## wurtzite CuCl (P63mc)
PET-OMat-S (machine-learned potential) results
unit cell volume (Z = 2): 78.83 Å³
volume per atom: 19.71 Å³

## SrBaNF (R3m, No. 160)
SevenNet-0 (machine-learned potential) results
unit cell volume (hexagonal axes): 259.2 Å³
number of atoms in the cell: 12